DFT results

1. SnAg₂Te₂S in Cmc2₁, orthorhombic: r2SCAN+rVV10, averaged at 300 K mean hole effective mass mh* 1.10 mₑ